Computed values

r²SCAN+U run on Ni16AlSi7O32 (P-43m) finished: heat of formation = -2.02 eV per atom
r²SCAN+rVV10 run on YTe2 (C2/m) finished: heat of formation = -1.37 eV per atom